According to r2SCAN+rVV10, A-type Pr2O3 (P-3m1) has a unit cell volume (5 atoms) of 78.85 Å³ and a volume per atom of 15.77 Å³.

According to MACE-MPA-0+D3(BJ) (machine-learned potential), Ti2Sn3S10 (P-3m1) has a unit cell volume of 310.6 Å³, a number of formula units Z of 1 and a volume per atom of 20.71 Å³.

According to r2SCAN meta-GGA, AlSn2PO6 (P-31c) has a unit cell volume (Z = 2) of 283.4 Å³ and a volume per atom of 14.17 Å³.

According to DFT (PBE), δ-TaN (Fm-3m) has a unit cell volume of 86.16 Å³ and a number of atoms in the cell of 8.